First-principles data

Crystal	Space group	Theory	Result
ZrMoMn	Imma	r²SCAN	mean Bader basin volume V_Bader of Zr 15.1 Å3; mean Bader basin volume V_Bader of Mo 20.2 Å3; mean Bader basin volume V_Bader of Mn 15.4 Å3
CdPdH2F8	C2/m	r2SCAN+rVV10	mean Bader basin volume V_Bader of Cd 15.2 Å3; mean Bader basin volume V_Bader of Pd 10.4 Å3; mean Bader basin volume V_Bader of H 0.8 Å3; mean Bader basin volume V_Bader of F 14.5 Å3
CaCu9Al4	I4/mcm	r²SCAN	mean Bader basin volume V_Bader of Ca 14.2 Å3; mean Bader basin volume V_Bader of Cu 16.4 Å3; mean Bader basin volume V_Bader of Al 9.0 Å3
Rb2KTiBr6	Pmmn	r2SCAN+U+rVV10	mean Bader basin volume V_Bader of Rb 30.2 Å3; mean Bader basin volume V_Bader of K 20.6 Å3; mean Bader basin volume V_Bader of Ti 10.2 Å3; mean Bader basin volume V_Bader of Br 40.7 Å3
copper germanide	Imm2	r²SCAN	mean Bader basin volume V_Bader of Cu 11.8 Å3; mean Bader basin volume V_Bader of Ge 14.7 Å3
CaPt2Al3	P6/mmm	r²SCAN	mean Bader basin volume V_Bader of Ca 13.2 Å3; mean Bader basin volume V_Bader of Pt 32.9 Å3; mean Bader basin volume V_Bader of Al 9.3 Å3
K2ScNpS4	P2/m	r2SCAN+rVV10	mean Bader basin volume V_Bader of K 20.6 Å3; mean Bader basin volume V_Bader of Sc 10.7 Å3; mean Bader basin volume V_Bader of Np 20.7 Å3; mean Bader basin volume V_Bader of S 31.6 Å3
AuSn2	R-3m	r²SCAN	mean Bader basin volume V_Bader of Au 25.5 Å3; mean Bader basin volume V_Bader of Sn 24.9 Å3
Sr3Cu2In3	C2/m	r²SCAN	mean Bader basin volume V_Bader of Sr 21.7 Å3; mean Bader basin volume V_Bader of Cu 21.6 Å3; mean Bader basin volume V_Bader of In 38.8 Å3
ScHf2TiN4	P2/m	r²SCAN	mean Bader basin volume V_Bader of Sc 8.6 Å3; mean Bader basin volume V_Bader of Hf 10.7 Å3; mean Bader basin volume V_Bader of Ti 8.7 Å3; mean Bader basin volume V_Bader of N 12.4 Å3
manganese fluorosilicate	P21/c	r2SCAN+U	mean Bader basin volume V_Bader of Mn 10.1 Å3; mean Bader basin volume V_Bader of Si 2.3 Å3; mean Bader basin volume V_Bader of F 14.1 Å3
C14H22N8O12	P-1	r2SCAN+rVV10	mean Bader basin volume V_Bader of C 9.3 Å3; mean Bader basin volume V_Bader of H 4.3 Å3; mean Bader basin volume V_Bader of O 15.1 Å3; mean Bader basin volume V_Bader of N 8.5 Å3
Ti3TaRu4	I4/mmm	r²SCAN	mean Bader basin volume V_Bader of Ti 9.2 Å3; mean Bader basin volume V_Bader of Ta 13.3 Å3; mean Bader basin volume V_Bader of Ru 19.3 Å3
NaV2O5	Pmmn	r2SCAN+U	mean Bader basin volume V_Bader of Na 8.4 Å3; mean Bader basin volume V_Bader of V 7.3 Å3; mean Bader basin volume V_Bader of O 14.9 Å3
MgB3O3(OH)5·5H2O	P-1	r2SCAN+rVV10	mean Bader basin volume V_Bader of Mg 4.6 Å3; mean Bader basin volume V_Bader of H 1.7 Å3; mean Bader basin volume V_Bader of B 1.3 Å3; mean Bader basin volume V_Bader of O 15.7 Å3
SrRuO4F	C2/m	r²SCAN	mean Bader basin volume V_Bader of Sr 17.2 Å3; mean Bader basin volume V_Bader of Ru 11.2 Å3; mean Bader basin volume V_Bader of O 17.6 Å3; mean Bader basin volume V_Bader of F 16.3 Å3
NiV2(NH3)2O6	Pnma	r2SCAN+U	mean Bader basin volume V_Bader of Ni 9.0 Å3; mean Bader basin volume V_Bader of V 7.8 Å3; mean Bader basin volume V_Bader of O 17.3 Å3; mean Bader basin volume V_Bader of N 15.1 Å3; mean Bader basin volume V_Bader of H 3.5 Å3
ScMnGa4	Pmma	r²SCAN	mean Bader basin volume V_Bader of Sc 11.1 Å3; mean Bader basin volume V_Bader of Mn 13.7 Å3; mean Bader basin volume V_Bader of Ga 18.1 Å3
Zr2PdAl3	R-3m	r²SCAN	mean Bader basin volume V_Bader of Zr 16.7 Å3; mean Bader basin volume V_Bader of Pd 26.4 Å3; mean Bader basin volume V_Bader of Al 14.8 Å3
Ti2GaB2	Cmmm	r²SCAN	mean Bader basin volume V_Bader of Ti 9.5 Å3; mean Bader basin volume V_Bader of Ga 17.1 Å3; mean Bader basin volume V_Bader of B 9.9 Å3
BaAgIn2Pb	I4mm	r²SCAN	mean Bader basin volume V_Bader of Ba 29.6 Å3; mean Bader basin volume V_Bader of Ag 26.0 Å3; mean Bader basin volume V_Bader of In 27.7 Å3; mean Bader basin volume V_Bader of Pb 36.0 Å3
Sc4SnBiO	Cmcm	r²SCAN	mean Bader basin volume V_Bader of Sc 12.7 Å3; mean Bader basin volume V_Bader of Sn 40.3 Å3; mean Bader basin volume V_Bader of Bi 40.4 Å3; mean Bader basin volume V_Bader of O 12.8 Å3
BiTa7O19	P6322	r²SCAN	mean Bader basin volume V_Bader of Bi 18.2 Å3; mean Bader basin volume V_Bader of Ta 8.9 Å3; mean Bader basin volume V_Bader of O 13.2 Å3
CsInBr4	Pnma	r2SCAN+rVV10	mean Bader basin volume V_Bader of Cs 42.0 Å3; mean Bader basin volume V_Bader of In 18.7 Å3; mean Bader basin volume V_Bader of Br 43.5 Å3
LaRh4O8	C2/m	r²SCAN	mean Bader basin volume V_Bader of La 21.6 Å3; mean Bader basin volume V_Bader of Rh 12.0 Å3; mean Bader basin volume V_Bader of O 13.5 Å3
TiCuGa	Imma	r²SCAN	mean Bader basin volume V_Bader of Ti 12.1 Å3; mean Bader basin volume V_Bader of Cu 14.6 Å3; mean Bader basin volume V_Bader of Ga 16.1 Å3
C4H12F3FeN2O4S	P-1	r2SCAN+rVV10	mean Bader basin volume V_Bader of F 13.8 Å3
CaZnGe2O6	C2/c	r²SCAN	mean Bader basin volume V_Bader of Ca 11.7 Å3; mean Bader basin volume V_Bader of Zn 11.6 Å3; mean Bader basin volume V_Bader of Ge 7.9 Å3; mean Bader basin volume V_Bader of O 15.7 Å3
CoMnSeO6	C2/c	r2SCAN+U	mean Bader basin volume V_Bader of Co 6.9 Å3; mean Bader basin volume V_Bader of Mn 8.3 Å3; mean Bader basin volume V_Bader of Se 6.2 Å3; mean Bader basin volume V_Bader of O 10.7 Å3
La2RhCu3	Pmm2	r²SCAN	mean Bader basin volume V_Bader of La 22.3 Å3; mean Bader basin volume V_Bader of Rh 23.6 Å3; mean Bader basin volume V_Bader of Cu 19.0 Å3
NaLiCuH3	P21/m	r²SCAN	mean Bader basin volume V_Bader of Na 9.9 Å3; mean Bader basin volume V_Bader of Li 3.6 Å3; mean Bader basin volume V_Bader of Cu 16.1 Å3; mean Bader basin volume V_Bader of H 12.6 Å3
C12H9Cl2N5OZn2	C2/c	r2SCAN+rVV10	mean Bader basin volume V_Bader of Zn 11.9 Å3; mean Bader basin volume V_Bader of C 9.7 Å3; mean Bader basin volume V_Bader of O 18.1 Å3; mean Bader basin volume V_Bader of N 13.7 Å3; mean Bader basin volume V_Bader of H 5.7 Å3; mean Bader basin volume V_Bader of Cl 34.5 Å3